Computed values

crystal	space group	case	theory	remark	result
ZrF4	P21/c, no. 14	-	r2SCAN	-	bulk over shear modulus 2.41; longitudinal sound speed 5.86 km/s; transverse sound speed 3.03 km/s; mean sound speed 3.39 km/s; Debye temperature 441 K; minimum lattice thermal conductivity 1.3 W/(m K)
Sr2PdO3	Immm, no. 71	-	HSE06	-	highest zone-centre vibration of the computed cell 745.3 cm⁻¹
MgSnCl6	R-3, no. 148	-	LDA	doubtful: it includes the strain energy of another functional's geometry	formation energy -1.43 eV/atom
ZrAsS	Immm, no. 71	-	r2SCAN+rVV10	-	volume 19.2 Å³/atom
Ba3MgUS6	R-3c	-	r2SCAN+rVV10	-	vibrational free energy (50 K) 31 meV/atom; vibrational free energy (100 K) 27 meV/atom; vibrational free energy (200 K) 7 meV/atom; vibrational free energy (298 K) -23 meV/atom; vibrational free energy (600 K) -159 meV/atom; vibrational free energy (1000 K) -399 meV/atom
Zr2Co	Cmcm, no. 63	-	r2SCAN	-	interband ε2 (3 eV) 19; interband ε2 (5 eV) 9.5
Hf3IrPd2Al3	P-62m, no. 189	-	r2SCAN	-	quadrupole coupling size (Pd) 195 MHz; highest NQR line (Pd) 58.4 MHz; field gradient Vzz (Al) 0.07 ×10²¹ V/m²; field gradient's asymmetry (Al) 0.70
Cs2Rb2RuO4	C2/m, no. 12	-	r2SCAN shifted to the HSE06 gap	-	computed onset above band gap 0.12 eV; onset of direct absorption at 10 per μm 3.58 eV; direct absorption at 589 nm 1.7 per μm; efficiency of an ideal solar cell 0.5 μm thick by direct absorption 7.8 %
RbKCaSnO4	P2/m, no. 10	-1.5% isotropic strain within the (001) plane	PBEsol	-	volume 14.8 Å³/atom
Cu2Cd0.917Zn0.083GeSe4	I-42m, no. 121	randomly substituted solid solution	HSE06	-	computed band gap 0.85 eV
NiSi2(110)/monolayer antimonene contact	-	-	r2SCAN+rVV10	-	unrelaxed work of separation 0.572 J/m²; spacing 2.699 Å; work function of the contact 4.857 eV; change of vacuum level on adding the sheet -0.634 eV
La2Cu4Ga3Ge	P-4m2	-	r2SCAN	-	states at the Fermi level 0.49 per eV per atom
YGaCl6	Fm-3m	-	AM05	-	shear modulus (Hill average) 20.75 GPa; Young's modulus (Hill average) 53.50 GPa; elastic constant C11 100.8 GPa; elastic constant C12 13.05 GPa; elastic constant C44 11.90 GPa
Ca2Cu7Ga3	P2/m	-	r2SCAN	-	nearest neighbours (Cu–Ga) 2.49 Å; nearest neighbours (Cu–Cu) 2.51 Å; nearest neighbours (Ca–Cu) 2.93 Å
C4H12Cl2PdS2	P21/c, no. 14	-	r2SCAN+rVV10	-	formation energy -0.30 eV/atom
Ba2MgSi2O7	C2/c, no. 15	point defect Li_{Mg}, under the most favorable growth conditions for the defect	r2SCAN with HSE06 band edges	further charges may be stable	formation energy with Fermi level at valence band top (charge 0) 1.42 eV; formation energy with Fermi level at valence band top (charge -1) 3.16 eV